DFT results

Within DFT-r2SCAN, Ar diffusing interstitially in β-Ga2O3 (q=0) (remark: this method missed its lab check) is found to have an activation energy for migration along [0 1 0] of 0.31 eV.